{"formula": "InScS3", "sg": "Cmc21, No. 36", "case": "vanadium atom occupying a scandium lattice site, at the allowed chemical potentials that minimize its formation energy", "xc": "r2SCAN+rVV10 with HSE06 band edges", "defect formation energy at the valence band maximum (q = +2) [eV]": 0.36, "defect formation energy at the valence band maximum (q = +1) [eV]": 0.16, "defect formation energy at the valence band maximum (q = 0) [eV]": 0.45, "defect formation energy at the valence band maximum (q = -1) [eV]": 1.92, "defect formation energy at the valence band maximum (q = -2) [eV]": 4.92}
{"formula": "VInO3", "sg": "R3c, No. 161", "xc": "r2SCAN+U", "heat of formation [eV/atom]": -2.18}
{"formula": "Ba2BN2F", "sg": "Pnma", "case": "B vacancy", "xc": "r2SCAN with HSE06 band edges", "PL FWHM (300 K, hole capture, initial charge 0) [eV]": 0.49}
{"formula": "C12H12F4O8Zn", "sg": "P-1, No. 2", "xc": "r2SCAN+rVV10 shifted to the HSE06 gap", "energy at which direct absorption first reaches 1 per micrometre [eV]": 4.35, "computed blueshift of the absorption onset from the bandgap [eV]": 0.02, "energy at which direct absorption first reaches 10 per micrometre [eV]": 4.37, "α_direct at λ = 589 nm [per μm]": 0.00, "ideal solar cell efficiency for a 0.5 μm thick absorber with direct absorption only [%]": 0.0}